DFT results

MgZrPd in P-62m | MS0 | volume of the conventional unit cell: 169.8 Å³ | number of formula units Z: 3
FeCo4Pt in F-43m | HSE06 hybrid DFT | volume of the conventional unit cell (24 atoms): 306.0 Å³
Zr6Os7Ga16 in I4mm | r2SCAN meta-GGA | volume of the conventional unit cell: 946.0 Å³ | number of formula units Z: 2
In2Mo3O12 in C2 | DFT (PBE) | volume of the conventional unit cell: 757.5 Å³ | number of formula units Z: 2
TaNbP2 in P3m1 | PET-OMat-S (machine-learned potential) | volume of the conventional unit cell: 77.19 Å³ | number of formula units Z: 1
corundum-type V2O3 in R-3c | r2SCAN meta-GGA | volume of the conventional unit cell (hexagonal axes): 297.3 Å³ | number of formula units Z: 6 | volume per atom: 9.910 Å³
Sc3SnO in P4/mbm | r2SCAN meta-GGA | volume of the conventional unit cell (Z = 2): 176.6 Å³ | volume per atom: 17.66 Å³
Re(NH3)2O(OH)2·2H2O in C2 | r2SCAN+rVV10 | volume of the conventional unit cell: 288.8 Å³ | number of atoms in the cell: 40
monoclinic LiMnO2 in C2/m | MS-PBEl (remark: not the ground state) | volume of the conventional unit cell (8 atoms): 75.90 Å³
Mg2Ni4C in I4_1/amd | r2SCAN meta-GGA | volume of the conventional unit cell (28 atoms): 324.3 Å³ | volume per atom: 11.58 Å³
Y3Ga3Cr2O12 in Ia-3d | r2SCAN+U | volume of the conventional unit cell (Z = 8): 1854 Å³
Cd5ZnS3Se3 in P3m1 | DFT-LDA | volume of the conventional unit cell: 292.9 Å³ | number of formula units Z: 1 | volume per atom: 24.41 Å³
trigonal platinum dibismuthide in P31m | r2SCAN+D4 | volume of the conventional unit cell (Z = 3): 235.5 Å³
HfSn2GeO8 in Imm2 | DFT (PBE) | volume of the conventional unit cell (24 atoms): 286.2 Å³
CuGa2S3I in P1 | DFT (PBEsol) (remark: doubtful: it relaxed to a cell whose proportions differ from the given one's by over 8%) | volume of the conventional unit cell: 155.3 Å³ | number of formula units Z: 1 | volume per atom: 22.18 Å³
FeSi-type PtAl | PET-OMat-S (machine-learned potential) | volume of the conventional unit cell (8 atoms): 118.6 Å³